With DFT-PBEsol, we obtain for Mg2Pd3Sn (C2/m) a cell volume V (12 atoms) of 193.9 Å³ and a volume per atom of 16.16 Å³.
With r²SCAN+rVV10, we obtain for 2H-MoS2 (P63/mmc) a cell volume V of 108.4 Å³ and a number of formula units Z of 2.
With vdW-DF-cx, we obtain for Na2H6PtO6 (P-3) a cell volume V of 131.4 Å³, a number of formula units Z of 1 and a volume per atom of 8.761 Å³.
With DFT-PBEsol, we obtain for ScTiN2 (P4/mmm) a cell volume V of 40.46 Å³ and a number of formula units Z of 1.
Calculations on W4Mo3 (R-3m) with DFT (r2SCAN) yield a cell volume V (hexagonal axes, 21 atoms) of 331.7 Å³ and a volume per atom of 15.79 Å³.
With DFT (r2SCAN), we obtain for Ca2(O2)Cl2 (C2/m) a cell volume V (Z = 2) of 240.5 Å³.
With DFT (r2SCAN), we obtain for Ni2PtCo (P4/mmm) a cell volume V (Z = 1) of 48.04 Å³.
With hybrid DFT (HSE06), we obtain for AuSnBi (F-43m) a cell volume V (Z = 4) of 325.0 Å³.
With r²SCAN+rVV10, we obtain for KAgThCl6 (P-31c) a cell volume V of 559.4 Å³ and a number of formula units Z of 2.
With DFT (r2SCAN), we obtain for Ba2Zr3ReF20 (P1) a cell volume V of 399.6 Å³, a number of formula units Z of 1 and a volume per atom of 15.37 Å³.
Calculations on CsCl-type PdCu with WC yield a cell volume V (2 atoms) of 26.10 Å³ and a volume per atom of 13.05 Å³.
Calculations on Ba3Ti2O7 (Imm2) with DFT-PBEsol yield a cell volume V of 338.8 Å³, a number of formula units Z of 2 and a volume per atom of 14.12 Å³.
With AM05, we obtain for ScPt2Cd (I-4m2) a cell volume V (Z = 2) of 133.1 Å³ and a volume per atom of 16.64 Å³.
With GFN1-xTB (tight binding), we obtain for CSi3 (Cmcm) a cell volume V (Z = 4) of 258.1 Å³.
With DFT (r2SCAN), we obtain for GaAl4As3Sb2 (R3m) a cell volume V (hexagonal axes) of 759.7 Å³, a number of formula units Z of 3 and a volume per atom of 25.32 Å³.
With EAM (force field), we obtain for L12-ordered Fe3Pt a cell volume V of 47.73 Å³, a number of atoms in the cell of 4 and a volume per atom of 11.93 Å³.
Calculations on RuNi3 (Pmmn) with DFT-PBEsol yield a cell volume V (8 atoms) of 88.91 Å³.
Calculations on AlZr3Ti2 (P4/mmm) with WC yield a cell volume V (6 atoms) of 117.0 Å³.
Calculations on δ-Sb2Te with DFT (LDA) yield a cell volume V of 272.2 Å³, a number of formula units Z of 3 and a volume per atom of 30.25 Å³.
Calculations on LiLuO2 (R-3m) with r²SCAN+rVV10 yield a cell volume V (hexagonal axes) of 136.1 Å³ and a number of atoms in the cell of 12.
Calculations on Cr4B (P4/mcc) with DFT (r2SCAN) yield a cell volume V (10 atoms) of 125.6 Å³.
With r²SCAN+U, we obtain for Li2GeVO5 (P4/nmm) a cell volume V (18 atoms) of 191.0 Å³.
With hybrid DFT (HSE06), we obtain for In3AsS3 (Cm) a cell volume V of 398.2 Å³, a number of formula units Z of 2 and a volume per atom of 28.45 Å³.
Calculations on Hf2ZrTiN4 (Pmmm) with hybrid DFT (HSE06) yield a cell volume V of 89.05 Å³ and a number of formula units Z of 1.
With DFT-PBEsol, we obtain for MgCd2ZnTe4 (I-4) a cell volume V of 516.5 Å³ and a number of atoms in the cell of 16.
Calculations on MnSc2HfSe6 (P-31m) with r²SCAN+rVV10 yield a cell volume V of 236.2 Å³ and a number of atoms in the cell of 10.
With DFT (r2SCAN), we obtain for CsAuTeSe2 (C2/c) a cell volume V of 707.5 Å³ and a number of atoms in the cell of 20.
Calculations on SnPb2SiO8 (P2/m) with hybrid DFT (HSE06) yield a cell volume V of 141.0 Å³, a number of formula units Z of 1 and a volume per atom of 11.75 Å³.
Calculations on CdHg4Te5 (I-4m2) with DFT-PBEsol yield a cell volume V (20 atoms) of 694.2 Å³ and a volume per atom of 34.71 Å³.
With SG4, we obtain for SnGe2SiO8 (Cmmm) a cell volume V of 231.5 Å³, a number of formula units Z of 2 and a volume per atom of 9.647 Å³.
With mBEEF, we obtain for GaBAs2 (R3m) a cell volume V (hexagonal axes, Z = 3) of 216.3 Å³.
With DFT-PBEsol, we obtain for HgZnTe2 (Pm) a cell volume V (12 atoms) of 370.6 Å³.